Computed values

With PBEsol+DMFT, we obtain for Zr2CrFe3 (#166) (remark: not the ground state) an electronic heat capacity coefficient γ of 66.72 mJ/(mol K²).